Calculated properties

At the DFT-r2SCAN level, V4Ru5Ge (P4/mmm, no. 123) shows a ⟨ε_2^inter⟩ (800–2500 nm) of 42. At the DFT-r2SCAN level, Sr2MgGa4Al3 (P-4m2, no. 115) shows a ⟨ε_2^inter⟩ (800–2500 nm) of 23.